{"formula": "Cs2MgSn", "sg": "Cmcm, #63", "xc": "r2SCAN meta-GGA", "work of adhesion to Mg(0001) by r2SCAN [J/m²]": 0.22, "energy of the interface with Mg(0001) by r2SCAN [J/m²]": 0.57, "wetting ratio with Mg(0001) by r2SCAN": 0.179}
{"formula": "Zr2Se", "sg": "P63/mmc, #194", "xc": "r2SCAN meta-GGA", "work of adhesion to Mg(0001) by r2SCAN [J/m²]": 0.59}